| Formula | Space group | Theory | Result |
|---|---|---|---|
| Sb3Se4 | R-3m, rhombohedral | r2SCAN+D3(BJ) | unit cell volume (hexagonal axes, Z = 3) 566.0 Å³ |
| Zn2(BO3)(OH) | P2_1, monoclinic | r2SCAN+rVV10 | unit cell volume 179.2 Å³; number of atoms in the cell 16 |
| NbSSe | R3m, rhombohedral | PBE+D3(BJ) | unit cell volume (hexagonal axes) 177.1 Å³; number of atoms in the cell 9 |
| WCuIrRh | F222, orthorhombic | MACE-MPA-0 (machine-learned potential) | unit cell volume 224.5 Å³; number of atoms in the cell 16 |
| LaPd2Ga | R-3m | HISS | unit cell volume (hexagonal axes) 249.2 Å³; number of atoms in the cell 12 |
| CdMgSSe | P3m1, trigonal | WC | unit cell volume 101.5 Å³; number of formula units Z 1 |
| CaMg30FeO32 | P4/mmm, tetragonal | r2SCAN+U | unit cell volume 606.7 Å³; number of atoms in the cell 64; volume per atom 9.480 Å³ |
| BaFeGe2O6 | C2/c | r2SCAN+U | unit cell volume (Z = 4) 546.4 Å³ |
| SrMn2H6 | P6/mmm, hexagonal | r2SCAN meta-GGA | unit cell volume (9 atoms) 91.89 Å³ |
| zinc-blende GaP | F-43m | PET-MAD-S 1.6 (machine-learned potential) | unit cell volume 161.8 Å³; number of atoms in the cell 8 |
| half-Heusler NbIrGe | F-43m | r2SCAN meta-GGA | unit cell volume 214.6 Å³; number of atoms in the cell 12 |
| Zn3Cd2HgTe6 | P3m1, trigonal | HSE06 hybrid DFT | unit cell volume (12 atoms) 385.5 Å³ |
| BeB12C2 | R-3m, rhombohedral | r2SCAN meta-GGA | unit cell volume (hexagonal axes, 45 atoms) 333.9 Å³; volume per atom 7.420 Å³ |
| wurtzite CdSe | - | DFT-LDA | unit cell volume (4 atoms) 108.0 Å³; volume per atom 26.99 Å³ |
| TaCo2Ni | Ama2, orthorhombic | r2SCAN meta-GGA | unit cell volume 191.7 Å³; number of atoms in the cell 16 |
| WC-type TaC | P-6m2, hexagonal | PET-MAD-S 1.6 (machine-learned potential) | unit cell volume 23.11 Å³; number of atoms in the cell 2 |
| CsK2TlCl4 | P2/m, monoclinic | PET-OMat-S (machine-learned potential) | unit cell volume 287.0 Å³; number of formula units Z 1 |
| ZrNb2Si3O12 | P1 | GGA-PBEsol | unit cell volume (Z = 1) 284.8 Å³ |
| NiAlTeO6 | Pc | r2SCANh | unit cell volume (18 atoms) 175.0 Å³ |
| K2NiF4-type Rb2ZnF4 | - | GGA-PBEsol | unit cell volume 232.3 Å³; number of formula units Z 2 |
| Tl2InAlP4 | I-4 | r2SCAN+rVV10 | unit cell volume 396.8 Å³; number of formula units Z 2 |
| Fe5Al2Si | I4/mmm, tetragonal | r2SCAN meta-GGA | unit cell volume (Z = 2) 194.4 Å³ |
| Cs3Ag2AuBi2 | C2/m, monoclinic | HSEsol | unit cell volume (Z = 2) 596.3 Å³ |
| CdIn7 | Fm-3m | HSE06 hybrid DFT | unit cell volume (Z = 4) 839.4 Å³ |